| formula | space group | theory | result |
|---|---|---|---|
| Cd1 Se3 Te2 Zn4 | Imm2 | DFT (PBEsol) | conventional cell volume (20 atoms) 513.4 Å³; volume per atom 25.67 Å³ |
| Ag1 Zn1 Zr4 | P4/mmm | MACE-MPA-0 (machine-learned potential) | volume of the conventional unit cell 125.4 Å³; number of formula units Z 1 |
| Sb2 Ta1 Zn1 | R3m | PET-OMAD-S (machine-learned potential) | unit-cell volume (hexagonal axes, Z = 3) 346.0 Å³ |
| Ti4Ni3Rh2 | C2/m | r2SCAN meta-GGA | conventional cell volume 244.4 Å³; number of atoms in the cell 18 |